1. Y2NiAs (Amm2): r²SCAN absorption cross section per unit volume of a small sphere in water from 400 to 700 nm 18 μm²/μm³, absorption cross section per unit volume of a small sphere in water from 700 to 1350 nm 6.1 μm²/μm³
2. VFe4Ir15 (P4/mmm, tetragonal): r²SCAN principal EFG component V_zz at the V site -0.27 ×10²¹ V/m², V-site field-gradient asymmetry parameter 0.82, size of the V NMR quadrupolar coupling C_Q 0.341 MHz, V NQR frequency ν_NQR (highest line) 0.068 MHz